{"formula": "orthorhombic La2Rh3Ir2B4", "sg": "Fmmm", "xc": "r²SCAN", "volume [Å³/atom]": 14.4}